Compound & Symmetry & System & Theory & Remark & Result \\
\hline
AgCaAs & Pnma & - & DFT (r2SCAN) & - & averaged Ca self-IFC 75 N/m; averaged Ag self-IFC 47 N/m; averaged As self-IFC 97 N/m \\
PdCu$_{3}$SbSe$_{5}$ & Pma2 & - & r2SCAN+rVV10 & - & average volume per atom 21.2 A^3/atom \\
Sr$_{3}$BaAsGe$_{3}$ & Pmm2 & - & PET-MAD-S 1.6 (machine-learned potential) & - & lowest optical-branch frequency at the BZ center (negative for an imaginary mode) 47.47 cm-1 \\
Cu4SnP10 & R3m & (0001) surface & r2SCAN+rVV10 & - & surface energy γ 0.91 J m-2 \\
MgMn$_{2}$P$_{2}$O$_{8}$ & P1 & - & r2SCAN+U shifted to the HSE06 gap & - & refractive index (589 nm, 12° from c) 1.63; index of refraction at 589 nm along a principal axis tilted 19° from a 1.64; RI at 589 nm (vibration direction 46° from b) 1.65 \\
ScHfCu4 & F-43m & - & DFT (r2SCAN) & - & spectral reflectance R(λ) at 450 nm 48 %; spectral reflectance R(λ) at 550 nm 52 %; spectral reflectance R(λ) at 633 nm 51 %; spectral reflectance R(λ) at 650 nm 51 % \\
Al$_{3}$Rh$_{2}$Ru & P4/mmm & - & DFT (r2SCAN) & - & stiffness matrix element C$_{11}$ 384 GPa; stiffness matrix element C$_{12}$ 131 GPa; stiffness matrix element C$_{13}$ 134 GPa; stiffness matrix element C$_{33}$ 389 GPa; stiffness matrix element C$_{44}$ 123 GPa; stiffness matrix element C$_{66}$ 130 GPa \\
Al$_{4}$ZnTa & Pmmm & - & DFT (r2SCAN) & - & interband contribution to ε$_{2}$ at 3 eV 24; interband contribution to ε$_{2}$ at 5 eV 9.4 \\
Au$_{2}$Co$_{4}$Si$_{7}$ & C2/m & - & DFT (r2SCAN) & - & bare intraband plasma frequency ħω_p 3.86 eV; minimum unscreened plasma energy over polarizations 2.40 eV; first (lowest) plasmon energy 19.10 eV; solar energy absorption of an opaque layer 48 %; daylight transmittance of a 10 nm film 30 %; hyperbolic window width 0.23 eV \\
RuMnTi$_{2}$ & Fm$\bar{3}$m & - & DFT (r2SCAN) & - & avg. Bader vol. (Ti) 9.7 Å^3; avg. Bader vol. (Mn) 15.2 Å^3; avg. Bader vol. (Ru) 21.4 Å^3 \\
F-43m ZnSe(110) on Pm-3m CsPbCl3(110) & - & - & r2SCAN+rVV10 & - & work of interfacial separation 0.392 J m-2; shortest nearest-neighbour distance across the interface 2.40 Å; interface dipole potential step ΔV 0.827 eV \\
TiSi$_{2}$O$_{6}$ & C2/c & H$_\text{i}$, at the allowed chemical potentials that minimize its formation energy & r2SCAN with HSE06 band edges & further charges may be stable & midgap formation energy 0.20 eV \\
InBi$_{3}$Na$_{4}$Te$_{8}$ & R$\bar{3}$m & - & r2SCAN+rVV10 & - & V$_{zz}$(Bi) 3.57 ×10²¹ V/m²; EFG asymmetry (Bi) 0.22; absolute value of eQV_zz/h at the bismuth nucleus 36.5 MHz; highest Bi NQR frequency 6.05 MHz; V$_{zz}$(In) 0.29 ×10²¹ V/m²; EFG asymmetry (In) 0.00 \\
Ga$_{2}$Pt$_{9}$Y & P4/mmm & H$_\text{i}^{0}$, 24-atom host supercell & DFT (r2SCAN) & - & maximum atomic displacement in the host lattice 0.207 Å \\
V$_{2}$SrF$_{6}$ & P$\bar{3}$1m & - & r2SCAN+U & - & 3d orbital population per V atom (occupied states) 3.4; barycentre of the filled part of the V 3d band referenced to the valence band edge E$_{v}$ -0.75 eV; 2p orbital population per F atom (occupied states) 5.7; barycentre of the filled part of the F 2p band referenced to the valence band edge E$_{v}$ -6.22 eV \\
AlBaSi$_{5}$O$_{2}$N$_{7}$ & P1 & - & DFT (r2SCAN) & - & electron m* at 13° relative to [01$\bar{1}$] 0.50 m₀; electron m* at 19° relative to [101] 0.57 m₀; electron m* at 18° relative to [1$\bar{1}$$\bar{1}$] 0.78 m₀ \\
Hf$_{2}$RbCl$_{6}$ & P$\bar{3}$1m & - & hybrid DFT (HSE06) & - & average volume per atom 29.2 A^3/atom \\
AuNi$_{4}$Sc$_{5}$ & P4/mmm & - & DFT (r2SCAN) & - & 3d orbital population per Sc atom (occupied states) 1.9; barycentre of the filled part of the Sc 3d band referenced to the Fermi energy -2.19 eV; 3d orbital population per Ni atom (occupied states) 8.9; barycentre of the filled part of the Ni 3d band referenced to the Fermi energy -2.12 eV; 5d orbital population per Au atom (occupied states) 9.6; barycentre of the filled part of the Au 5d band referenced to the Fermi energy -5.32 eV \\
Te$_{2}$Se & R3m & -3% (0001) biaxial strain, out-of-plane dimension fixed & DFT (LDA) & - & strain energy 17.36 meV/atom; avg. in-plane stress (+ = tension) -3.321 GPa \\
In$_{5}$Zn$_{2}$Mg$_{12}$ & C2/m & - & DFT (r2SCAN) & - & density of electronic states at ε$_{F}$ 0.36 per eV per atom \\
HfZrTiS6 & #156 & uniaxial strain ∥ [11-20]: +1.5% & HSE06+D3(BJ) & - & theoretical smallest direct gap 0.998 eV; strain energy 2.053 meV/atom; σ (uniaxial, tension positive) 2.145 GPa \\
ScBr$_{2}$I & C2/m & biaxially strained by +2.4% in the (001) plane & PET-MAD-S 1.6+D3(BJ) (machine-learned potential) & - & average volume per atom 34.4 A^3/atom \\
Tb3WO6(BO3) & P63 & - & DFT (r2SCAN) & signs depend on the cell's orientation & piezo coefficient d14 -3.8 pC/N; piezo coefficient d15 10.3 pC/N; piezo coefficient d31 0.6 pC/N; piezo coefficient d33 1.3 pC/N \\
Be2Ge2AsP3 & C2 & Yb on Ge's site & r2SCAN with HSE06 band edges & further charges may be stable & number of unpaired spins in charge state -1 1 \\